rev-vdW-DF2 run on tetragonal EuOBr (europium oxybromide) (space group P4/nmm), uniaxial [001] strain of +0.8% finished: DOS near E_F (about ±0.2 eV) = 1.822 states/eV per atom, spin polarization near the Fermi level = 100 %, maximum site-projected spin moment = 6.088 μ_B, strain energy = -0.065 meV/atom, σ (uniaxial, tension positive) = 0.072 GPa
optB88-vdW run on L12 TiAl3 (space group Pm-3m) finished: DOS near E_F (about ±0.2 eV) = 0.597 states/eV per atom, Fermi velocity averaged over the Fermi surface = 5.064 10⁵ m/s
r2SCAN meta-GGA run on hexagonal InPdTi (space group P6_3/mmc), (10-10) slab, 16.0 Å slab finished: DOS near E_F (about ±0.2 eV) = 0.852 states/eV per atom
HSE06 hybrid DFT run on hexagonal SnLu4C2Sb (space group P-6m2) finished: DOS near E_F (about ±0.2 eV) = 0.218 states/eV per atom
DFT-LDA run on orthorhombic LaSrSi2 (space group Cmcm) finished: DOS near E_F (about ±0.2 eV) = 0.643 states/eV per atom
HISS run on cubic GaMgNiRu (space group F-43m) finished: DOS near E_F (about ±0.2 eV) = 0.258 states/eV per atom, Fermi velocity averaged over the Fermi surface = 8.691 10⁵ m/s, shear modulus (VRH average) = 99.58 GPa, VRH-averaged elastic modulus E = 249.4 GPa, elastic constant C11 = 278.0 GPa, elastic constant C12 = 112.7 GPa
WC run on Mg2Au3Ag4 (space group C2/m), at 20 GPa finished: DOS near E_F (about ±0.2 eV) = 0.224 states/eV per atom
WC run on orthorhombic In2AlGa3Hg2 (space group Immm) finished: DOS near E_F (about ±0.2 eV) = 0.338 states/eV per atom